r2SCAN predicts that NbSr$_{5}$N$_{5}$ (Pbcm) has a mean Bader charge (Sr) of 1.42 e, a mean Bader charge (Nb) of 2.15 e and a mean Bader charge (N) of -1.85 e.

r2SCAN shifted to the HSE06 gap gives RuMgSbO$_{6}$ (P4$_{2}$nm) a refractive index at long wavelengths of 2.36, an electronic permittivity of 5.58, a refractive index at 589 nm of 2.62, a birefringence at long wavelengths of 0.150, a birefringence at 589 nm of 0.071 and an onset of direct absorption at 1 per μm of 2.13 eV.

r2SCAN gives InPt$_{2}$Sc$_{6}$ (Immm) an electrons per atom (filled shells, Sc 3d) of 1.8, a band centre from the Fermi level (filled shells, Sc 3d) of -1.61 eV, an electrons per atom (filled shells, Pt 5d) of 8.9, a band centre from the Fermi level (filled shells, Pt 5d) of -4.10 eV, an electrons per atom (filled shells, In 5s) of 1.3 and a band centre from the Fermi level (filled shells, In 5s) of -5.94 eV.

r2SCAN gives TaGd$_{2}$NaO$_{6}$ (P2$_{1}$/c) a quadrupole coupling size (Gd) of 598 MHz, a highest NQR line (Gd) of 343 MHz, a field gradient Vzz (Ta) of -10.4 ×10²¹ V/m², a field gradient's asymmetry (Ta) of 0.78, a quadrupole coupling size (Ta) of 796 MHz and a highest NQR line (Ta) of 159 MHz.

r2SCAN predicts that Al$_{2}$Fe$_{15}$Zr$_{2}$ (R-3m) has a volume of 13.3 Å³ per atom.

r2SCAN gives Gd2ZrO5 (Cmcm) a bulk modulus of 145 GPa.

r2SCAN+rVV10 gives Fm-3m CoSi2(110) on F-43m AlP(110) a shortest distance across of 2.29 Å and an interface dipole of 0.37 eV.

r2SCAN+rVV10 predicts that PtY$_{6}$Te$_{5}$ (C2/m) has a reflectance (450 nm) of 27 %, a reflectance (550 nm) of 26 %, a reflectance (633 nm) of 28 % and a reflectance (650 nm) of 29 %.

r2SCAN predicts that SnCuNb$_{2}$ (P4/mmm) (remark: without LO-TO splitting) has a highest zone-center phonon frequency of 254 cm⁻¹.

HSE06 gives the point defect C$_{Sn}$ in cassiterite (tin(IV) oxide) a transition level above valence band (+1/0) of 1.18 eV and a transition level below conduction band (+1/0) of 1.66 eV.

r2SCANh gives In$_{3}$Yb (Pm-3m) a Debye temperature of 219 K.

r2SCAN+U gives Np$_{2}$CaK$_{3}$O$_{9}$ (P3m1) a net magnetic moment of 0.07 μB per atom.

r2SCAN gives AlGaMgSc (Pmmm) an absorption of a small sphere in water (400 to 700 nm) of 13 μm²/μm³ and an absorption of a small sphere in water (700 to 1350 nm) of 5.4 μm²/μm³.

r2SCAN+rVV10 predicts that the (010) surface of HfTe5 (Cmcm) (ending in 2 Te over Te) has a surface energy of 0.14 J/m².

r2SCAN gives ZrHf$_{3}$N (Immm) a states at Fermi level with spin-orbit coupling of 0.90 per eV per atom and a cohesive energy with spin-orbit coupling of 6.42 eV/atom.

PET-OMat-S (machine-learned potential) predicts that FeAg8 (I4/mmm) has a shear modulus (Hill average) of 21.13 GPa, a Young's modulus (Hill average) of 58.54 GPa, an elastic constant C11 of 120.8 GPa, an elastic constant C12 of 55.08 GPa, an elastic constant C13 of 79.25 GPa and an elastic constant C33 of 96.09 GPa.

r2SCAN gives Co2TiGe (Fm-3m) a states at the Fermi level per eV per atom of its element (Co 3d) of 0.14, a states at the Fermi level per eV per atom of its element (Ti 3d) of 0.35, a states at the Fermi level per eV per atom of its element (Ge 4s) of 0.006 and a states at the Fermi level per eV per atom of its element (Ge 4p) of 0.086.

r2SCAN gives a WC contact to Ge (001) an interface energy of 2.51 J/m².

r2SCAN, for the best-conducting or the mean polarisation predicts that Cu4Al (P213) has an energy of the lowest plasmon for the best-conducting or the mean polarisation of 15.38 eV.

r2SCAN gives trigonal CoNa2Te2F (P-3m1, no. 164) a reflectance (450 nm) of 28 %, a reflectance (550 nm) of 35 %, a reflectance (633 nm) of 41 % and a reflectance (650 nm) of 42 %.

r2SCAN gives Au$_{4}$RbCs$_{3}$ (Pmmm) a formation energy of -0.34 eV per atom.

r2SCAN with HSE06 band edges gives substitutional Fe on the Dy site in A-type dysprosium oxide a zero phonon line (electron capture at charge 0) of 2.99 eV, a relaxation energy (electron capture at charge 0) of 1.38 eV, a mean phonon energy (electron capture at charge 0) of 49 meV, a lower bound on the Huang Rhys factor (electron capture at charge 0) of 28.1, a classical barrier to nonradiative capture (electron capture at charge 0) of 0.47 eV and an emission peak if radiative (electron capture at charge 0) of 1.61 eV.

r2SCAN gives KReCl6 (F-43m) a Curie temperature of 227 K, a mean field temperature of 288 K, a Curie Weiss temperature of 288 K and a magnon bandwidth of 103 meV.

r2SCAN gives Zn$_{2}$RhCa$_{2}$ (Immm) a bulk modulus of 55 GPa.